Calculated properties

## LiAlSiS4 in I-4
r2SCAN+rVV10 results
cell volume: 284.8 Å³
number of atoms in the cell: 14

## Sn3S2SeTe3 in R3
rVV10 results
volume of the unit cell (hexagonal axes, 27 atoms): 777.5 Å³

## HfZrCo4 in F-43m
HSE06 results
volume of the unit cell (24 atoms): 315.2 Å³
volume per atom: 13.13 Å³

## RbBaAgVSe4 in I-4
r2SCAN+rVV10 results
unit-cell volume: 467.9 Å³
number of atoms in the cell: 16

## TaI4Br in Cc
r2SCAN+D4 results
unit cell volume (Z = 4): 1031 Å³
volume per atom: 42.96 Å³

## Mg6Zr2NbPb3 in C2/m
r2SCAN+rVV10 results
cell volume V: 509.4 Å³
number of formula units Z: 2

## Mg2PbS3 in P-3m1
MACE-MPA-0+D3(BJ) (machine-learned potential) results
conventional cell volume: 119.8 Å³
number of formula units Z: 1

## Au2BiSb in Pmmn
r2SCAN+rVV10 results
conventional cell volume: 193.8 Å³
number of atoms in the cell: 8

## InSi in Cmcm
PET-MAD-S 1.6 (machine-learned potential) results
conventional cell volume: 177.1 Å³
number of formula units Z: 4
volume per atom: 22.14 Å³

## monoclinic ZrO2 in P2_1/c
PBEsol results
cell volume V: 139.6 Å³
number of formula units Z: 4

## cryolite-type K3YF6 in P2_1/c
r2SCAN+D4 results
volume of the conventional unit cell (20 atoms): 366.8 Å³

## MgSc2Ru in P4/mmm
HSE06 results
cell volume: 80.85 Å³
number of formula units Z: 1
volume per atom: 20.21 Å³

## GaAl3O6 in Ia-3
r2SCANh results
unit cell volume: 718.4 Å³
number of formula units Z: 8

## EuTiO3 in Pm-3m
rVV10 results
unit cell volume: 61.00 Å³
number of formula units Z: 1

## Sc3CrO6 in R-3
PBE+U results
volume of the unit cell (hexagonal axes): 696.6 Å³
number of formula units Z: 6

## RuCo3GeSi3 in R3
PET-OMat-S (machine-learned potential) results
cell volume (hexagonal axes, Z = 3): 285.3 Å³

## Zr3In in Pmma
r2SCAN results
unit cell volume: 537.8 Å³
number of atoms in the cell: 24

## Mn2In2Al in Cmce
PBE results
cell volume: 698.8 Å³
number of atoms in the cell: 40

## RbVI3 in P63/mmc
MACE-MPA-0 (machine-learned potential) results
remark: not the ground state
unit-cell volume (Z = 2): 403.9 Å³
volume per atom: 40.39 Å³

## Hg5SSeTe3 in Cm
vdW-DF-cx results
volume of the conventional unit cell (20 atoms): 617.9 Å³

## Ba2SrPt in P3m1
r2SCAN+rVV10 results
unit-cell volume: 186.9 Å³
number of formula units Z: 1

## Ga7As3O18 in P2/m
r2SCAN+rVV10 results
volume of the conventional unit cell (56 atoms): 561.1 Å³

## InAlPSb in Pmm2
LDA results
unit-cell volume: 105.3 Å³
number of formula units Z: 1

## Nb2Ta3C5 in R3m
PET-OMAD-S (machine-learned potential) results
unit cell volume (hexagonal axes, 30 atoms): 383.5 Å³